CdZn2O3 in I-4m2 by PBEsol -> isotropic shear modulus μ (Hill approximation) 28.55 GPa, Hill-averaged Young's modulus 79.84 GPa, C11 185.2 GPa, C12 81.04 GPa, C13 121.9 GPa, C33 156.4 GPa
CsFeO2 in Fd-3m by r2SCAN+U -> formation energy per atom -1.76 eV per atom
BaLa2PtO5 in P4/mbm by PBE -> theoretical density 7.95 g cm⁻³, energy above the convex hull of competing phases -8 meV atom⁻¹, cohesion energy 6.13 eV per atom
Ca4Be5B2N8 in P1, spin-restricted by PBE -> theoretical density 2.74 g cm⁻³, cohesion energy 5.31 eV per atom
SrMg2MoN4 in I-42m, gap: HSE06 by the Bethe-Salpeter equation (on r2SCAN's bands) -> BSE binding energy of the lowest singlet exciton 0.450 eV, splitting between the lowest singlet and the lowest bright exciton 0.000 meV, energy difference ΔE between the first non-dark singlet state and the lowest singlet state 0.000 meV, total oscillator strength density of the lowest-lying bright exciton 0.45 per nm³, oscillator strength of the first bright exciton along its strongest polarization direction 0.7 per nm³, singlet–triplet exchange splitting of the lowest exciton 107.6 meV
CaBe2(BO3)2 in P-1 by r2SCAN+rVV10 -> theoretical density 2.83 g cm⁻³, cohesion energy 6.55 eV per atom
PoS2 in R-3m by r2SCAN+D4 -> net spin moment 0.00 μ_B/atom
CaI2 in Pnnm by TPSS -> mh* (harmonic average over directions) 0.947 m_e